Computed values

compound & space group & system & method & remark & result \\
\hline
Sc3S4 & Cmmm & - & PBEsol & - & shear modulus 55 GPa; Young's modulus 134 GPa \\
Cu2ZnSiSe2S2 & C2 & Se vacancy & HSE06 & - & transition level above valence band (+2/0) 0.31 eV; transition level below conduction band (+2/0) 1.75 eV; transition level above valence band (0/-1) 1.17 eV; transition level below conduction band (0/-1) 0.89 eV; transition level above valence band (-1/-2) 1.72 eV; transition level below conduction band (-1/-2) 0.34 eV \\
Ir$_2$AsO$_5$ & P2$_1$/c & - & r2SCAN+rVV10 & - & volume 10.4 Å³ per atom \\
K$_2$TlSbCl$_6$ & R3 & neutral chlorine vacancy (site 1 of 2), calculated in a cell of 30 atoms & HSE06 & - & calculated widest gap near the Fermi level 1.849 eV; calculated gap between filled and empty levels 1.849 eV; net spin moment of the cell 1 μB; largest spin moment on one atom 0.402 μB \\
C$_{22}$H$_{12}$S$_4$ & C2/c & - & r2SCAN+rVV10 & - & energy above hull 182 meV/atom; cohesive energy 5.44 eV/atom; density 1.58 g/cm³ \\
LaPt$_3$B & P4mm & - & r2SCAN & - & mean Bader charge (La) 1.70 e; mean Bader charge (Pt) -0.67 e; mean Bader charge (B) 0.30 e \\
Al$_2$Ga$_2$Sb$_3$As & P3m1 & - & SCAN+rVV10 & doubtful: the cell isn't fully relaxed & formation energy -0.22 eV per atom \\
D022 HfGa$_3$ & I4/mmm & - & r2SCAN & - & mean phonon frequency (Hf) 129 cm-1; mean phonon frequency (Ga) 146 cm-1 \\
CrV2MoO6 & R3 & at 300 K & r2SCAN+U & - & lattice thermal conductivity within one 100 nm grain (a) 9.9 W/(m K); lattice thermal conductivity within one 100 nm grain (b) 9.9 W/(m K); lattice thermal conductivity within one 100 nm grain (c) 12 W/(m K) \\
Y$_2$ZrPt$_2$ & P4/mbm & - & r2SCAN & - & nearest neighbours (Zr–Pt) 2.73 Å; nearest neighbours (Y–Pt) 2.96 Å \\
LaMg$_5$Pt$_2$ & Immm & - & r2SCAN & - & shear modulus 27.1 GPa; Young's modulus 71.4 GPa; Poisson ratio 0.32; density 6.20 g/cm³; hydrostatic bulk modulus 65.8 GPa; universal anisotropy index 0.67 \\
Sc2Co21B6 & Fm-3m & dilute Ga solute & r2SCAN & it replaces Sc & heat of solution at saturation -0.13 eV; change of volume -5.2 Å³ per solute atom \\